Computed values

r2SCAN predicts that tetragonal Ga$_3$Au$_5$Ca$_2$ (P-4m2) has an average atomic basin volume of calcium from Bader analysis of 14.3 Å3, an average atomic basin volume of gold from Bader analysis of 24.4 Å3 and an average atomic basin volume of gallium from Bader analysis of 18.1 Å3.

DD-RSH-CAM gives Mg at the Na position in moskvinite-(Y) (YNa$_2$KSi$_6$O$_{15}$) (remark: further charges may be stable) a trap level E$_t$ − E$_v$ (+/-) of 8.83 eV and a trap depth E$_c$ − E$_t$ (+/-) of 0.76 eV.

r2SCAN predicts that the (131) facet of orthorhombic VTaB$_3$ (Cmcm) (top layer B, then B and VB) has a mean of the two principal surface stresses (tension positive) of 4.1 N/m.

r2SCAN+rVV10 with HSE06 band edges gives tetragonal AgAlSe$_2$(101) on tetragonal CuInSe$_2$(101) a ΔE$_v$ (AgAlSe$_2$ relative to CuInSe$_2$) of -0.756 eV and a ΔE$_c$ (AgAlSe$_2$ relative to CuInSe$_2$) of 0.815 eV.